r²SCAN+rVV10 gives BiCaZn in C2/m, #12 a PDOS(E$_F$) of calcium 3d orbitals per eV per atom of Ca of 0.021, a PDOS(E$_F$) of zinc 3d orbitals per eV per atom of Zn of 0.001, a PDOS(E$_F$) of bismuth 6s orbitals per eV per atom of Bi of 0.004 and a PDOS(E$_F$) of bismuth 6p orbitals per eV per atom of Bi of 0.020.

r²SCAN with HSE06 band edges predicts that the point defect F$_{\mathrm{O}}$ in AlLa$_2$O$_6$Sc in P2$_1$/c, #14 (4e (0.19, 0.01, 0.26), under optimal growth conditions for forming this defect) (remark: further charges may be stable) has a defect formation energy of the +1 charge state for E$_F$ at the valence band edge of -3.60 eV.

r2SCAN predicts that LiMg$_3$N$_4$SrY in Pc, #7 has a magnetic moment of 0.00 μB/atom.

r²SCAN with HSE06 band edges predicts that the point defect v$_{\mathrm{Ba}}$ in rock salt BaO has an unpaired-electron count n$_{unp}$ at a net charge of 0 of 0.00, an unpaired-electron count n$_{unp}$ at a net charge of -1 of 1 and an unpaired-electron count n$_{unp}$ at a net charge of -2 of 0.00.

r²SCAN+rVV10 gives In$_3$NpSc$_2$Se$_6$ in C2/m, #12 a 3d-projected electron count per Sc site in the occupied bands of 1.6, a 5s-projected electron count per In site in the occupied bands of 1.8, a mean energy of the filled indium 5s states measured from the valence band edge of -3.80 eV, a 5p-projected electron count per In site in the occupied bands of 1.0, a 6d-projected electron count per Np site in the occupied bands of 2.0 and a 5f-projected electron count per Np site in the occupied bands of 4.2.

r2SCAN predicts that HfCoRuAl in F-43m has a C$_{11}$ of 373 GPa, a C$_{12}$ of 119 GPa and a C$_{44}$ of 115 GPa.

r²SCAN+rVV10 gives the (100) surface of Sr8N4S in F-43m (ending in 2 Sr over 2 N, from the bulk band edges) an E$_{vac}$ − E$_{CBM}$ of 1.94 eV.

r²SCAN and r²SCAN+rVV10 gives GaInSSe$_3$Zn in P1, #1 (remark: signs depend on the cell's orientation) an ionic contribution to the Pockels coefficient r$_{41}$ of -0.76 pm/V, an ionic contribution to the Pockels coefficient r$_{52}$ of -0.74 pm/V, an ionic contribution to the Pockels coefficient r$_{63}$ of -0.29 pm/V, an ionic contribution to the Pockels coefficient r$_{53}$ of 0.22 pm/V, an ionic contribution to the Pockels coefficient r$_{11}$ of 0.13 pm/V and an ionic contribution to the Pockels coefficient r$_{21}$ of -0.02 pm/V.

PBEsol predicts that Cu$_4$W in I4/m, #87 has a cell volume per atom of 12.3 Å^3/atom.

r2SCAN predicts that SSe$_2$Zn$_3$ in Cc, #9 has a C$_{44}$ of 27.9 GPa, a C$_{55}$ of 27.7 GPa, a C$_{66}$ of 36.0 GPa, a C$_{15}$ of 11.6 GPa, a C$_{25}$ of -11.5 GPa and a C$_{35}$ of -0.1 GPa.

r2SCAN predicts that Cr$_2$MnSe$_6$Ti in R3, #146 has a spontaneous magnetization of 0.61 T.

HSE06 predicts that an Ag$_2$Al$_2$Se$_3$Te(110) slab in C2, #5 (terminated by Ag over Se, from the bulk band edges) has an E$_{vac}$ − E$_{CBM}$ of 3.86 eV.

r²SCAN+rVV10 gives amorphous Hf44Y35Ti21 oxide (remark: a learned potential made the glass) a harmonic lattice specific heat C$_V$ at 100 K of 0.148 J/(g K), a harmonic lattice specific heat C$_V$ at 150 K of 0.226 J/(g K), a harmonic lattice specific heat C$_V$ at 200 K of 0.286 J/(g K), a harmonic lattice specific heat C$_V$ at 250 K of 0.330 J/(g K), a harmonic lattice specific heat C$_V$ at 300 K of 0.362 J/(g K) and a harmonic lattice specific heat C$_V$ at 400 K of 0.402 J/(g K).

r²SCAN+rVV10 predicts that CeK$_3$Se$_8$U$_3$ in R$\bar{3}$m, #166 has a magnetic moment of 0.60 μB/atom.

PBEsol predicts that CuGe$_2$P$_3$ in Imm2, #44 has a B$_0$ of 89 GPa. In the lab, CuGe2P3 (E1, F-43m) shows a bulk modulus of 86.7 GPa.

r2SCAN predicts that WRu3 in P63/mmc has a cell volume per atom of 14.0 Å^3/atom.

PBEsol predicts that HgO$_4$WZn in Cc, #9 has a harmonic mean of the directional hole effective masses of 0.666 mₑ, an isotropic shear modulus μ (Hill approximation) of 31.16 GPa, a VRH Young's modulus of 80.62 GPa, a maximum phonon frequency at Γ (simulation cell) of 899.3 cm^-1, a Zn$_2$WO$_4$–Hg$_2$WO$_4$ mixing energy (C2/c endmembers as reference) of -95.31 meV per atom and a Poisson's ratio (Hill) of 0.294.

r2SCAN predicts that monoclinic O$_6$Sr$_2$WZn has a mean Bader charge on strontium atoms of 1.64 e, a mean Bader charge on zinc atoms of 1.41 e, a mean Bader charge on tungsten atoms of 3.11 e and a mean Bader charge on oxygen atoms of -1.30 e.

PBEsol gives CuRu$_4$ in C2/m, #12 a cell volume per atom of 13.1 Å^3/atom.

r2SCAN predicts that GdPtSbO6 in P312 has an energy above the convex hull of 0.0 meV per atom, a cohesive energy per atom of 5.19 eV/atom, a D$_{calc}$ of 8.05 g cm⁻³ and a formation energy per atom including spin-orbit coupling of -1.938 eV/atom.

r²SCAN+SOC predicts that GeSb2Se4 in R-3m has a r2SCAN+SOC band gap of 0.20 eV.

r2SCAN gives Hf$_5$N$_2$Zr$_2$ in C2/m, #12 an enthalpy of formation of -0.84 eV/atom.

HSEsol gives Cu$_7$Rh$_3$ in C2/m, #12 a calculated VBM–CBM gap of 0.00 eV.

r²SCAN+rVV10 with HSE06 band edges predicts that the point defect Dy$_{\mathrm{Hg}}$ in Hg$_2$Te$_3$Zn in Cc, #9 (4a (0, 0.08, 0), allowed μ$_i$ giving the lowest defect ΔH$_f$) has a defect formation energy of the +1 charge state for E$_F$ at the valence band edge of 0.87 eV and a defect formation energy of the 0 charge state for E$_F$ at the valence band edge of 1.53 eV.

PET-MAD-S 1.6 (machine-learned potential) gives ScIn2AlN4 in Cmmm a lowest zone-centre optic mode frequency (negative when imaginary) of 118.7 cm^-1.

r²SCAN+U and HSE06 gives Cs2CoO3 in Cmce a band center of the strongest IR absorption of 597 cm^-1, an integrated molar absorption coefficient of the strongest IR band of 933 km/mol, a sum of IR intensities of 2635 km/mol and a highest LO frequency of the IR-active modes of 726 cm^-1.

PBEsol gives IrRu$_2$ in Cmcm, #63 (wavelength: 633, thickness: 10) a spectrally averaged (400–700 nm) volume-normalised absorption of a small nanosphere in water of 6.0 μm² per μm³, a spectrally averaged (700–1350 nm) volume-normalised absorption of a small nanosphere in water of 2.1 μm² per μm³ and a mean interband contribution to Im ε between 800 and 2500 nm of 72.3.

r2SCAN predicts that the GaN/amorphous Ge$_{0.7}$Er$_{0.3}$O$_{1.85}$ interface (remark: a learned potential made the glass) has a dielectric layer mass density of 5.213 g cm⁻³ and an insulator's high-frequency relative permittivity ε$_∞$ of 3.009.

HSE06+SOC predicts that holes in Cu2ZnSiSe4 in I-42m has a maximum PF/τ at 300 K with a Seebeck coefficient of at least 100 μV/K in magnitude of 8.3 ×10¹⁰ W/(m K² s).

r2SCAN gives Al$_3$RhS$_6$ in R$\bar{3}$, #148 a lowest zone-centre optic mode frequency (negative when imaginary) of 155.4 cm^-1, an orientationally averaged electronic relative permittivity ε$_r$,∞ of 9.593 and a direction-averaged n(0) of 3.097.

r2SCAN gives CsFeScS3 in Cmcm a 5p-projected electron count per Cs site in the occupied bands of 6.0, a mean energy of the filled cesium 5p states measured from the valence band edge of -9.33 eV, a 3d-projected electron count per Fe site in the occupied bands of 6.4, a mean energy of the filled iron 3d states measured from the valence band edge of -3.77 eV, a 3d-projected electron count per Sc site in the occupied bands of 1.7 and a 3p-projected electron count per S site in the occupied bands of 4.9.

r2SCAN predicts that AgZrSi2O7 in C2 has an electron DOS effective mass of 7.5 mₑ, a conduction band effective density of states N$_c$ at 300 K of 5.2e+20 cm^-3, an energy offset of the next same-spin conduction band of 3.99 eV, an effective hole mass of 5.5 mₑ, a hole DOS effective mass of 7.7 mₑ and a valence band effective density of states N$_v$ at 300 K of 5.4e+20 cm^-3.